Calculated properties

Task: estimate the DFT (r2SCAN) result for Ac$_{3}$AgHg$_{2}$ (#65).
Answer: volume-normalized absorption cross section of a small nanosphere in water (400–700 nm) 17 μm²/μm³ and volume-normalized absorption cross section of a small nanosphere in water (700–1350 nm) 5.0 μm²/μm³

Q: What does DFT (r2SCAN) give for Sr$_{2}$In$_{3}$ (#43)?
A: The volume-normalized absorption cross section of a small nanosphere in water (400–700 nm) is 21 μm²/μm³ and the volume-normalized absorption cross section of a small nanosphere in water (700–1350 nm) is 4.5 μm²/μm³.

Task: estimate the DFT (r2SCAN) result for SrZr$_{5}$N$_{7}$ (#63).
Answer: volume-normalized absorption cross section of a small nanosphere in water (400–700 nm) 3.1 μm²/μm³ and volume-normalized absorption cross section of a small nanosphere in water (700–1350 nm) 13 μm²/μm³

Task: estimate the DFT (r2SCAN) result for YHf$_{2}$Ir$_{3}$ (#123).
Answer: volume-normalized absorption cross section of a small nanosphere in water (400–700 nm) 16 μm²/μm³ and volume-normalized absorption cross section of a small nanosphere in water (700–1350 nm) 4.9 μm²/μm³

Task: estimate the DFT (r2SCAN) result for CaCo2Si3 (Cmcm).
Answer: volume-normalized absorption cross section of a small nanosphere in water (400–700 nm) 16 μm²/μm³ and volume-normalized absorption cross section of a small nanosphere in water (700–1350 nm) 6.0 μm²/μm³

Task: estimate the DFT (r2SCAN) result for Ni$_{4}$AlAs$_{3}$ (#187).
Answer: volume-normalized absorption cross section of a small nanosphere in water (400–700 nm) 19 μm²/μm³ and volume-normalized absorption cross section of a small nanosphere in water (700–1350 nm) 5.5 μm²/μm³

Task: estimate the DFT (r2SCAN) result for Nb$_{6}$RhPt$_{5}$ (#71).
Answer: volume-normalized absorption cross section of a small nanosphere in water (400–700 nm) 12 μm²/μm³ and volume-normalized absorption cross section of a small nanosphere in water (700–1350 nm) 4.2 μm²/μm³

Q: What does DFT (r2SCAN) give for Zr$_{2}$Rh$_{4}$Pd$_{2}$B (#139)?
A: The volume-normalized absorption cross section of a small nanosphere in water (400–700 nm) is 7.7 μm²/μm³ and the volume-normalized absorption cross section of a small nanosphere in water (700–1350 nm) is 2.6 μm²/μm³.

Task: estimate the DFT (r2SCAN) result for Ca$_{6}$Zn$_{5}$In (#65).
Answer: volume-normalized absorption cross section of a small nanosphere in water (400–700 nm) 30 μm²/μm³ and volume-normalized absorption cross section of a small nanosphere in water (700–1350 nm) 7.4 μm²/μm³

Q: What does DFT (r2SCAN) give for Sr6In2Ga (Fmmm)?
A: The volume-normalized absorption cross section of a small nanosphere in water (400–700 nm) is 48 μm²/μm³ and the volume-normalized absorption cross section of a small nanosphere in water (700–1350 nm) is 6.9 μm²/μm³.

Task: estimate the DFT (r2SCAN) result for Y6FeAl2 (P-62m).
Answer: volume-normalized absorption cross section of a small nanosphere in water (400–700 nm) 21 μm²/μm³ and volume-normalized absorption cross section of a small nanosphere in water (700–1350 nm) 7.0 μm²/μm³

Q: What does DFT (r2SCAN) give for Zr3O (P6322)?
A: The volume-normalized absorption cross section of a small nanosphere in water (400–700 nm) is 14 μm²/μm³ and the volume-normalized absorption cross section of a small nanosphere in water (700–1350 nm) is 4.9 μm²/μm³.

Task: estimate the DFT (r2SCAN) result for SrIrCuSi$_{2}$ (#119).
Answer: volume-normalized absorption cross section of a small nanosphere in water (400–700 nm) 25 μm²/μm³ and volume-normalized absorption cross section of a small nanosphere in water (700–1350 nm) 6.6 μm²/μm³

Q: What does DFT (r2SCAN) give for HgPu$_{2}$O$_{2}$ (#139)?
A: The volume-normalized absorption cross section of a small nanosphere in water (400–700 nm) is 35 μm²/μm³ and the volume-normalized absorption cross section of a small nanosphere in water (700–1350 nm) is 7.9 μm²/μm³.

Task: estimate the DFT (r2SCAN) result for AgCu$_{5}$S$_{4}$ (#59).
Answer: volume-normalized absorption cross section of a small nanosphere in water (400–700 nm) 8.6 μm²/μm³ and volume-normalized absorption cross section of a small nanosphere in water (700–1350 nm) 19 μm²/μm³

Task: estimate the r2SCAN+rVV10 result for Sc$_{3}$Te$_{4}$ (#160).
Answer: volume-normalized absorption cross section of a small nanosphere in water (400–700 nm) 11 μm²/μm³ and volume-normalized absorption cross section of a small nanosphere in water (700–1350 nm) 4.7 μm²/μm³

Q: What does DFT (r2SCAN) give for La$_{2}$MgIr$_{3}$Sn$_{4}$ (#115)?
A: The volume-normalized absorption cross section of a small nanosphere in water (400–700 nm) is 20 μm²/μm³ and the volume-normalized absorption cross section of a small nanosphere in water (700–1350 nm) is 7.8 μm²/μm³.

Task: estimate the DFT (r2SCAN) result for Sr2Pt3Au4 (Fmmm).
Answer: volume-normalized absorption cross section of a small nanosphere in water (400–700 nm) 17 μm²/μm³ and volume-normalized absorption cross section of a small nanosphere in water (700–1350 nm) 5.0 μm²/μm³

Task: estimate the DFT (r2SCAN) result for Ca$_{2}$Pd$_{4}$GaAs$_{3}$ (#115).
Answer: volume-normalized absorption cross section of a small nanosphere in water (400–700 nm) 32 μm²/μm³ and volume-normalized absorption cross section of a small nanosphere in water (700–1350 nm) 6.1 μm²/μm³

Task: estimate the DFT (r2SCAN) result for CaLaGaAl (#216).
Answer: volume-normalized absorption cross section of a small nanosphere in water (400–700 nm) 13 μm²/μm³ and volume-normalized absorption cross section of a small nanosphere in water (700–1350 nm) 5.3 μm²/μm³

Task: estimate the DFT (r2SCAN) result for La6PtAg5 (Cmmm).
Answer: volume-normalized absorption cross section of a small nanosphere in water (400–700 nm) 26 μm²/μm³ and volume-normalized absorption cross section of a small nanosphere in water (700–1350 nm) 8.0 μm²/μm³

Task: estimate the DFT (r2SCAN) result for YMgPd$_{2}$As$_{2}$ (#194).
Answer: volume-normalized absorption cross section of a small nanosphere in water (400–700 nm) 14 μm²/μm³ and volume-normalized absorption cross section of a small nanosphere in water (700–1350 nm) 10 μm²/μm³

Q: What does DFT (r2SCAN) give for Ag5F2 (C2/m)?
A: The volume-normalized absorption cross section of a small nanosphere in water (400–700 nm) is 36 μm²/μm³ and the volume-normalized absorption cross section of a small nanosphere in water (700–1350 nm) is 6.8 μm²/μm³.

Task: estimate the DFT (r2SCAN) result for TaW (#74).
Answer: volume-normalized absorption cross section of a small nanosphere in water (400–700 nm) 12 μm²/μm³ and volume-normalized absorption cross section of a small nanosphere in water (700–1350 nm) 4.4 μm²/μm³